Computed values

At the r2SCAN level, SrRh2Ga2 (Fddd, no. 70) shows a surface energy for the energetically favored orientation and termination of 0.72 J m⁻² and a work function Φ for the most stable facet and termination of 2.05 eV.